Simulation summary

At the G0W0@r²SCAN, with spin-orbit coupling where it matters, at 300 K level, BaY2O4 (Pnma) (start: r²SCAN, carriers: electrons) shows a G0W0 electron density-of-states effective mass of 0.71 m_0.